DFT results

Crystal  Symmetry  Case  Theory  Result
monoclinic La2MnScS6  P2_1/c, No. 14  -  r²SCAN  ΔE_hull 28 meV atom⁻¹; cohesive energy (E_coh) 5.32 eV per atom; D_calc 4.31 g cm⁻³
orthorhombic Y2Ni2In  Cmmm, No. 65  -  r²SCAN  rms vibrational amplitude of In in the a direction at 298 K 0.102 Å; square root of the b-axis mean-square displacement of In at 298 K 0.081 Å; root mean square atomic displacement (In, ∥ c, 298 K) 0.109 Å
orthorhombic YCo2Al10(111) surface  Cmcm, No. 63  outermost layer YAl, subsurface Al and, on the other side, outermost layer 2 Al, subsurface Al  r²SCAN  averaged surface energy E_surf 1.52 J/m2; mean direction-averaged surface stress (tensile positive) 1.9 N/m
scheelite-type potassium perrhenate  -  -  r²SCAN  largest ω_LO among the polar modes 972 cm^-1
Ca2AgZnN  P21/m  -  r²SCAN  bulk resistivity times mean free path along the axis where the product is largest 62.4 ×10⁻¹⁶ Ω m²
monoclinic Y4PSe2S  P2/m, No. 10  -  r²SCAN  single-crystal elastic constant C11 153 GPa; single-crystal elastic constant C12 44.3 GPa; single-crystal elastic constant C13 59.6 GPa; single-crystal elastic constant C22 157 GPa; single-crystal elastic constant C23 60.0 GPa; single-crystal elastic constant C33 137 GPa
tetragonal V5Cr3  P4/mmm, No. 123  -  r²SCAN  slope of ln(magnetic moment) vs. ln(volume) 7.66
monoclinic Fe(HF2)F2  C2/c, No. 15  -  r2SCAN+U+rVV10  m_e* (DOS) 41 m0; N_c at 300 K 6.7e+21 cm⁻³; splitting between the lowest CB and the next like-spin CB 0.00 eV; hole effective mass 11 m0; hole mass m_h along the layers 7.5 m0; density of states effective mass of holes 10 m0
hexagonal Sc5AlSn3  P6_3/mcm, No. 193  -  r²SCAN  slope of ln(magnetic moment) vs. ln(volume) 2.65; K 76.4 GPa
monoclinic Rb3VF6  C2/m, No. 12  -  r2SCAN+U  Curie–Weiss temperature -0.009 K
orthorhombic CoFeF5  Immm, No. 71  -  r2SCAN+U and HSE06  static relative permittivity 11.4
monoclinic KHgPdF6  C2, No. 5  -  r²SCAN  V_zz at the K nucleus 0.75 ×10²¹ V/m²; EFG asymmetry parameter η at the K site 0.98; absolute value of the nuclear quadrupole coupling constant of potassium 1.10 MHz; highest NQR transition frequency for K 0.630 MHz
trigonal InGa3Al2N6  P31m, No. 157  neutral antisite In on the Al sublattice (In_Al), 36-site supercell  DD-r2SCANH  theoretical largest eigenvalue gap in the neighborhood of the Fermi level 3.743 eV; theoretical HOMO-LUMO gap 3.743 eV
tetragonal Sr2CaAu4Al3  P-4m2, No. 115  -  r²SCAN  V_zz at the Sr nucleus 2.35 ×10²¹ V/m²; EFG asymmetry parameter η at the Sr site 0.34; absolute value of the nuclear quadrupole coupling constant of strontium 17.3 MHz; highest NQR transition frequency for Sr 2.86 MHz; V_zz at the Ca nucleus 2.90 ×10²¹ V/m²; EFG asymmetry parameter η at the Ca site 0.00
orthorhombic Sr2ZnTe3  Pnma, No. 62  -  r2SCAN+rVV10  ΔE(VB1–VB2) 0.00 eV
tetragonal palladium(II) selenide  P4_2/mbc, No. 135  N at the Se position (N_Se), Wyckoff position 8g (0.4, 0.9, 0.25), chemical potential limit giving the lowest defect formation energy  r2SCAN with HSE06 band edges  energy of defect formation with the Fermi level at the gap centre 3.70 eV
rhombohedral Cr2IrC  R3m, No. 160  193Ir Mössbauer resonance  r²SCAN  Ir isomer shift δ (vs. Ir metal) 0.62 mm/s
tetragonal TiMn2Ga5  I4/mmm, No. 139  -  PBEsol+DMFT  maximum PM-phase persistent d-shell moment 2.720 μB; maximum short-time (τ = 0) d-shell moment 3.087 μB
trigonal KMnPuBr6  P-31c, No. 163  -  r2SCAN+U+rVV10  formation energy -1.70 eV per atom
tetragonal copper aluminum ditelluride  I-42d, No. 122  -  r2SCAN+rVV10  specific heat capacity at constant volume c_V (T = 298 K) 0.271 kJ/(kg K)
monoclinic La2Rh2Sn(010) surface  C2/c, No. 15  -  r²SCAN  work function φ 3.32 eV
rhombohedral LaBiFe2O6  R32, No. 155  -  BEEF-vdW  density of states within about 0.4 eV of the Fermi energy 0.569 states/eV per atom; electron spin polarization in an energy window around E_F -52.64 %; largest on-site spin moment 3.283 μB
monoclinic HgIrCl6  C2, No. 5  2D form, thickness 1 layer  r2SCAN+D3(BJ)  cleavage energy E_cl 0.21 J/m2
tetragonal VTe4(110) surface  P4/mcc, No. 124  outermost layer Te, subsurface Te and V, from the bulk band edges  HSE06  surface ionization potential 4.57 eV
orthorhombic SnGeSe2  Pmc2_1, No. 26  T = 300 K  r2SCAN+rVV10  lattice contribution to the thermal conductivity along a within one grain of size 100 nm 2.8 W/mK; b-axis lattice thermal conductivity of a single 100 nm grain 1.1 W/mK; κ_L ∥ c (within one 100 nm grain) 0.74 W/mK
HgCdTe2  R3m  -  HSE06+SOC  thermoelectric power of the undoped crystal at 300 K with density-of-states scattering -503 μV K⁻¹; thermoelectric power of the undoped crystal at 600 K with density-of-states scattering -235 μV K⁻¹; thermoelectric power of the undoped crystal at 900 K with density-of-states scattering -156 μV K⁻¹
tetragonal Zr2Pt2GaSb  I-42d, No. 122  -  r²SCAN  specific heat capacity at constant volume c_V (T = 298 K) 0.186 kJ/(kg K)
trigonal InAl3SbAs3  P3m1, No. 156  -  HSE06  theoretical VBM–CBM gap 1.21 eV
rhombohedral Ba3Al3As5  R-3c, No. 167  K at the Ba position (K_Ba), 12c site (0, 0, 0.1), most favorable growth conditions for this defect  r2SCAN+rVV10 with HSE06 band edges  energy of defect formation with the Fermi level at the gap centre -0.50 eV
tetragonal K2PdH2  I4/mmm, No. 139  -  r²SCAN  formation energy -0.31 eV per atom
tetragonal Mg2GaSn3  P4/mmm, No. 123  -  r²SCAN  N(E_F) 0.43 per eV per atom
rhombohedral Ni3PdO6  R3, No. 146  T = 600 K  r2SCAN+U  percentage ratio of third-order to harmonic forces under classical thermal sampling 19; four-phonon percentage of the total scattering rate of heat-carrying phonons 5; off-diagonal contribution to lattice thermal conductivity in percent 4